Simulation summary

Within DFT (PBEsol), Ti3Ru2NiGa2Al in Amm2 is found to have a conventional cell volume of 257.4 Å³ and a number of atoms in the cell of 18.
Na3LiInVO6 in P1 was studied in DFT (PBEsol), where its unit cell volume (12 atoms) equals 174.0 Å³.